First-principles data

Compound; Space group; System; Method; Remark; Highest zone-center phonon frequency [cm-1]
La3CuSnSe7; P63; -; r²SCAN+rVV10; without LO-TO splitting; 264
Mg2YIr2; I4/mmm; at the lattice parameters of Mg2YFe2; DFT-PBEsol; without LO-TO splitting; 363
YCrF6; R-3; -3% isotropic strain within the (0001) plane; PET-OMat-S (machine-learned potential); without LO-TO splitting; 602
CoSn2; Fm-3m; +1% biaxial strain in the (001) plane; DFT-PBEsol; without LO-TO splitting; 179
NaI3O8; P-4; -; DFT-r2SCAN; without LO-TO splitting; 828
PbZn4Se3Te2; R3m; -; DFT-PBEsol; without LO-TO splitting; 220
Co3Al; Fm-3m; -; DFT (LDA); without LO-TO splitting; 369
AgSbSn; Amm2; -; PET-OMat-S (machine-learned potential); "doubtful: it relaxed to a cell whose proportions differ from the given one's by over 8%; without LO-TO splitting"; 97
MgCdVO4; Cm; -; DFT-PBEsol; without LO-TO splitting; 717
Sr3CaS4; Cmmm; -; r²SCAN+rVV10; without LO-TO splitting; 267
SrNi2Si2N; I4/mmm; +3% uniaxial strain along [100]; DFT-r2SCAN; without LO-TO splitting; 946
Nb2S9; P-1; -; r²SCAN+rVV10; without LO-TO splitting; 561